Simulation summary

According to r2SCAN meta-GGA, RbScPb in P4/nmm has a mn* parallel to the (001) plane of 1.9 m0.
At the r²SCAN+U level, AlFeSrO₄ in I4̄, tetragonal shows an average QTAIM charge of Sr of 1.65 e, an average QTAIM charge of Fe of 1.76 e, an average QTAIM charge of Al of 2.56 e and an average QTAIM charge of O of -1.49 e.